First-principles data

Crystal, Space group, Case, Theory, Remark, Result
LiPN2, I-42d, "(110) surface, ending in N over LiP", r2SCAN, -, E − E_VBM of occupied surface states 0.50 eV; E_CBM − ESS (lowest unoccupied surface state) 0.43 eV; directionally averaged tensile surface stress -0.2 N/m
LaGaTiO5, C2/c, "(100) slab, outermost layer O, subsurface O and LaGaTiO", r2SCAN, -, E − E_VBM of occupied surface states 0.33 eV; directionally averaged tensile surface stress 2.4 N/m
La3AgSiS7, P6_3, "(10-10) slab, outermost layer a half layer of Ag, subsurface S", r2SCAN, -, E − E_VBM of occupied surface states 0.11 eV; directionally averaged tensile surface stress 1.1 N/m
RhAsS, Pca21, "(010) surface, ending in S over Rh", r2SCAN, -, E − E_VBM of occupied surface states 0.26 eV; E_CBM − ESS (lowest unoccupied surface state) 0.28 eV; directionally averaged tensile surface stress 0.6 N/m
NaNd2OsO6, P2_1/c, "(001) slab, outermost layer a half layer of Nd, subsurface O, O, O, NaOs, O, O, O, 2 Nd and O", r2SCAN, 4f levels left out, E − E_VBM of occupied surface states 0.19 eV; directionally averaged tensile surface stress 0.2 N/m
CaMgB14, Imma, "(010) slab, outermost layer a half layer of CaMg, subsurface B", r2SCAN, -, E − E_VBM of occupied surface states 0.69 eV; E_CBM − ESS (lowest unoccupied surface state) 0.26 eV; directionally averaged tensile surface stress 0.8 N/m
monoclinic Y2WO6, -, "(001) slab, outermost layer a half layer of Y, subsurface 2 O", r2SCAN, -, E − E_VBM of occupied surface states 0.38 eV; directionally averaged tensile surface stress 1.3 N/m
Rb2PdSe2, Immm, "(001) slab, outermost layer Rb, subsurface PdSe2", r2SCAN+rVV10, -, E − E_VBM of occupied surface states 0.16 eV; directionally averaged tensile surface stress 0.2 N/m
La3MnGa5O14, P321, "(10-11) slab, outermost layer a half layer of Ga, subsurface 2 O", r2SCAN+U, -, E − E_VBM of occupied surface states 1.07 eV; E_CBM − ESS (lowest unoccupied surface state) 0.62 eV; directionally averaged tensile surface stress 0.9 N/m
V(PO4)F, P-1, "(011) slab, outermost layer O, subsurface F and PO", r2SCAN+U, -, E − E_VBM of occupied surface states 0.15 eV; directionally averaged tensile surface stress 1.6 N/m